Simulation summary

compound	functional	remark	result
TaON(100)/BiGaO₃(001) junction	r2SCAN+rVV10	-	work of interfacial separation 1.80 J m⁻²; minimum interfacial distance 1.94 Å; potential step due to the interface dipole 0.215 eV
Sr₃As₄(010)/Si(100) junction	r2SCAN+rVV10	-	work of interfacial separation 1.29 J m⁻²; minimum interfacial distance 2.37 Å; potential step due to the interface dipole -1.59 eV
InGaN₂(100) [wurtzite (11-20)]/tetragonal BaTiO₃(100) junction	r2SCAN+rVV10	-	work of interfacial separation 2.70 J m⁻²; minimum interfacial distance 1.99 Å; potential step due to the interface dipole -0.67 eV
ZrS₂(0001)/InGaN₂(010) [wurtzite (10-10)] junction	r2SCAN+rVV10	-	work of interfacial separation 0.58 J m⁻²; minimum interfacial distance 2.60 Å; potential step due to the interface dipole 0.35 eV
monoclinic Ga₂O₃(100)/SiS₂(100) junction	r2SCAN+rVV10	-	work of interfacial separation 0.20 J m⁻²; minimum interfacial distance 2.86 Å; potential step due to the interface dipole 0.46 eV
TiO₂(100) [P4₂/mnm]/tetragonal GeO₂(100) junction	r2SCAN+rVV10	-	work of interfacial separation 2.74 J m⁻²; minimum interfacial distance 1.89 Å; potential step due to the interface dipole -0.967 eV
GdScO₃(001)/BaSnO₃(110) junction	r2SCAN+rVV10	-	work of interfacial separation 3.16 J m⁻²; minimum interfacial distance 2.06 Å; potential step due to the interface dipole -0.336 eV
ZnSe(111)A/SrUO₄(01-12) junction	r2SCAN+rVV10	-	work of interfacial separation 0.938 J m⁻²; minimum interfacial distance 2.01 Å; potential step due to the interface dipole 0.763 eV
ScAl₃C₃(0001)/InSe(0001) [P-6m2] junction	r2SCAN+rVV10	-	work of interfacial separation 0.78 J m⁻²; minimum interfacial distance 2.98 Å
TiSi₂(010) [Cmcm]/InP(110) junction	r2SCAN+rVV10	this method failed a lab check: work of separation	work of interfacial separation 1.79 J m⁻²
ZnWO₄(110)/CuBS₂(101) junction	r2SCAN+rVV10	-	work of interfacial separation 0.733 J m⁻²; minimum interfacial distance 1.42 Å; potential step due to the interface dipole -0.192 eV
bilayer MoNCl3	r2SCAN+rVV10	-	interlayer separation energy 0.158 J m⁻²; shear stiffness 7.9 GPa/nm; vertical distance between the layers' facing surface atoms 0.734 Å